First-principles data

| Formula | Space group | Case | Theory | Remark | Result |
|---|---|---|---|---|---|
| non-crystalline LaAlO<sub>3</sub> | - | Cu<sub>i</sub> defect, site average | r2SCAN meta-GGA | the same calculation in HSE06 failed its lab check; a learned potential made the glass | double donor level (2+/+) above E<sub>v</sub> 0.89 eV; donor level (+/0) above E<sub>v</sub> 3.48 eV; acceptor level (0/−) above E<sub>v</sub> 2.93 eV; transition level (+/−) above E<sub>v</sub> 3.20 eV |
| M-TaGdO<sub>4</sub> | - | - | HSE06 hybrid DFT | - | ion-clamped dielectric constant 4.15; refraction index 2.04; birefringence 0.103; sub-gap reflectivity R 0.116; electronic polarizability 9.27 Å³ per formula unit |
| corundum-type In<sub>2</sub>O<sub>3</sub> | - | - | BLYP | - | m<sub>h</sub>* (harmonic average over directions) 1.657 m₀ |
| MgAg6 | R-3m | - | r2SCAN meta-GGA | - | reflectance (λ = 450 nm) 91 %; reflectance (λ = 550 nm) 96 %; reflectance (λ = 633 nm) 96 %; reflectance (λ = 650 nm) 96 % |
| SrZrP<sub>2</sub>O<sub>8</sub> | P-1 | Zr<sub>i</sub> defect, at the allowed chemical potentials that minimize its formation energy | r2SCAN with HSE06 band edges | - | formation energy in the +4 charge state with the Fermi level at the valence band maximum -8.88 eV; formation energy in the +3 charge state with the Fermi level at the valence band maximum -5.80 eV; formation energy in the +2 charge state with the Fermi level at the valence band maximum -2.02 eV; formation energy in the +1 charge state with the Fermi level at the valence band maximum 2.15 eV; formation energy in the -1 charge state with the Fermi level at the valence band maximum 12.89 eV; formation energy in the -2 charge state with the Fermi level at the valence band maximum 18.94 eV |
| Cu<sub>3</sub>NiMg<sub>4</sub> | P4/mmm | - | r2SCAN meta-GGA | - | average QTAIM charge of Mg 1.56 e; average QTAIM charge of Ni -1.73 e; average QTAIM charge of Cu -1.50 e |
| InPO<sub>4</sub>(011) [Cmcm] deposited on HfO<sub>2</sub>(010) [Pbca] | - | - | r2SCAN+rVV10 | - | work of separation per unit area 1.70 J m-2; shortest film–substrate distance 2.03 Å |
| V2NiGa | Immm | - | r2SCAN meta-GGA | - | elastic constant C<sub>44</sub> 101 GPa; elastic constant C<sub>55</sub> 129 GPa; elastic constant C<sub>66</sub> 89.7 GPa |